Calculated properties

When YPd$_{4}$Au$_{2}$ (I4/mmm, No. 139) is calculated with r2SCAN, the electric field gradient V$_{zz}$ at Y is 2.14 ×10²¹ V/m², the (V$_{xx}$ − V$_{yy}$)/V$_{zz}$ at the Y site is 0.00, the electric field gradient V$_{zz}$ at Pd is 9.67 ×10²¹ V/m², the magnitude of the Pd quadrupole coupling constant is 154 MHz and the frequency of the uppermost Pd NQR line is 45.9 MHz.
When CoMo3 (Immm) (+0.5% uniaxial strain along [001]) is calculated with PBEsol, the near-Fermi-level density of states (DOS, window half-width ≈ 0.2 eV) is 1.069 states/eV per atom, the average band velocity magnitude at E$_{F}$ is 3.448 10⁵ m/s, the near-E$_{F}$ spin polarization is -22.66 %, the largest local magnetic moment (spin contribution) is 1.107 μ_B, the strain-induced change in total energy is 0.214 meV atom⁻¹ and the uniaxial stress σ (positive in tension) is 1.101 GPa.
When HgZn$_{2}$Se$_{3}$ (Cc, No. 9) (calculated at 300 K) is calculated with r2SCAN+rVV10, the κ$_{L}$,a is 1.5 W/(m K), the lattice contribution to the b-axis thermal conductivity is 1.2 W/(m K) and the lattice thermal conductivity along [001] is 1.7 W/(m K).
We ran PBEsol on ordered Ta$_{0.625}$Nb$_{0.375}$ (P4/mmm, No. 123) (ε$_{biax}$ = +0.75% in the (001) plane) and found that its V/N is 17.7 A^3/atom.
We ran PBEsol on CaIn$_{2}$O$_{4}$ (Fd-3m, No. 227) (cell parameters taken from CaY$_{2}$O$_{4}$) and found that its frequency of the lowest Γ-point optical mode (negative values denote imaginary frequencies) is 94.49 1/cm, its ⟨ε$_{∞}$⟩ is 4.235, its directionally averaged long-wavelength refractive index is 2.058 and its n$_{e}$ − n$_{o}$ is 0.000.
When As$_{Al}$ in luzonite-type Ga$_{0.75}$Al$_{0.25}$As is calculated with DD-RSH-CAM, the E$_{ZPL}$ (hole capture, initial charge 0) is 1.11 eV, the lattice relaxation energy for hole capture by the 0 charge state is 0.14 eV, the avg. phonon energy (h⁺ capture at q = 0) is 25 meV, the lower bound on the Huang–Rhys factor S for hole capture in charge state 0 is 5.9, the classical activation energy for non-radiative capture of a hole by the defect with charge 0 is 1.63 eV and the peak emission energy E$_{em}$ for hole capture at charge 0 (if radiative) is 0.97 eV.
We ran r2SCAN on Rh$_{13}$Ir$_{3}$ (Amm2, No. 38) and found that its density of states at the Fermi energy is 1.40 per eV per atom.
We ran r2SCAN+U on Zn3Fe8GaO16 (Pm) and found that its E$_{VBM}$ − E$_{VBM}$(opposite spin) is 0.97 eV and its energy of the other spin channel's band edge above the conduction band minimum is 0.13 eV.